Simulation summary

Y5RhPd4 (space group P4/mmm) by DFT-r2SCAN → unscreened intraband plasma energy 5.59 eV, lowest bare plasma energy over all polarisations 4.77 eV, lowest plasmon energy 11.14 eV, negative of the ratio of the real to the imaginary part of the permittivity at 633 nm 0.62, opaque-surface solar absorptance α_sol 39 %, daylight transmittance of a 10 nm film 47 %
NSc2SnTi (space group P4/mmm) by DFT-r2SCAN → unscreened intraband plasma energy 2.03 eV, lowest bare plasma energy over all polarisations 1.94 eV, lowest plasmon energy 15.45 eV, opaque-surface solar absorptance α_sol 51 %, daylight transmittance of a 10 nm film 35 %, hyperbolic bandwidth 0.00 eV
SrTiPd6 (space group P4/mmm) by DFT-r2SCAN → unscreened intraband plasma energy 3.19 eV, lowest bare plasma energy over all polarisations 2.99 eV, lowest plasmon energy 8.64 eV, negative of the ratio of the real to the imaginary part of the permittivity at 633 nm 0.18, opaque-surface solar absorptance α_sol 43 %, daylight transmittance of a 10 nm film 20 %
AgAuScZn (space group F-43m) by DFT-r2SCAN → unscreened intraband plasma energy 5.72 eV, lowest plasmon energy 12.01 eV, negative of the ratio of the real to the imaginary part of the permittivity at 633 nm 1.1, opaque-surface solar absorptance α_sol 34 %, daylight transmittance of a 10 nm film 48 %, mean imaginary part of the interband dielectric function from 800 to 2500 nm 34
CaLa2Sn9 (space group P4/mmm) by DFT-r2SCAN → unscreened intraband plasma energy 6.19 eV, lowest plasmon energy 13.39 eV, negative of the ratio of the real to the imaginary part of the permittivity at 633 nm 1.1, opaque-surface solar absorptance α_sol 23 %, daylight transmittance of a 10 nm film 20 %, hyperbolic bandwidth 0.00 eV
3R-calcium disilicide by DFT-r2SCAN → unscreened intraband plasma energy 2.11 eV, lowest bare plasma energy over all polarisations 1.86 eV, lowest plasmon energy 0.65 eV, onset of interband transitions 0.74 eV, photon-energy span of the clear window above the plasmon 0.09 eV, opaque-surface solar absorptance α_sol 62 %
Mg3Ag4Ga2 (space group C2/m) by DFT-r2SCAN → unscreened intraband plasma energy 6.60 eV, lowest bare plasma energy over all polarisations 6.09 eV, lowest plasmon energy 10.49 eV, negative of the ratio of the real to the imaginary part of the permittivity at 633 nm 0.76, opaque-surface solar absorptance α_sol 23 %, daylight transmittance of a 10 nm film 19 %
Ba3In2Sn2 (space group C2/m) by DFT-r2SCAN → unscreened intraband plasma energy 2.14 eV, lowest bare plasma energy over all polarisations 1.36 eV, lowest plasmon energy 9.71 eV, opaque-surface solar absorptance α_sol 57 %, daylight transmittance of a 10 nm film 30 %, hyperbolic bandwidth 0.00 eV
CGaLa2Y (space group P4/mmm) by DFT-r2SCAN → unscreened intraband plasma energy 1.72 eV, lowest bare plasma energy over all polarisations 1.66 eV, lowest plasmon energy 7.67 eV, opaque-surface solar absorptance α_sol 50 %, daylight transmittance of a 10 nm film 27 %, hyperbolic bandwidth 0.00 eV
S4SbY5 (space group Immm) by DFT-r2SCAN → unscreened intraband plasma energy 5.09 eV, lowest bare plasma energy over all polarisations 4.09 eV, lowest plasmon energy 17.03 eV, negative of the ratio of the real to the imaginary part of the permittivity at 633 nm 1.2, opaque-surface solar absorptance α_sol 39 %, daylight transmittance of a 10 nm film 76 %
AgMgSr2 (space group P4/mmm) by DFT-r2SCAN → unscreened intraband plasma energy 4.68 eV, lowest bare plasma energy over all polarisations 4.48 eV, lowest plasmon energy 7.00 eV, negative of the ratio of the real to the imaginary part of the permittivity at 633 nm 0.02, opaque-surface solar absorptance α_sol 35 %, daylight transmittance of a 10 nm film 38 %
AlAuGa (space group F-43m) by DFT-r2SCAN → unscreened intraband plasma energy 8.00 eV, lowest plasmon energy 15.05 eV, negative of the ratio of the real to the imaginary part of the permittivity at 633 nm 0.72, opaque-surface solar absorptance α_sol 30 %, daylight transmittance of a 10 nm film 49 %, mean imaginary part of the interband dielectric function from 800 to 2500 nm 11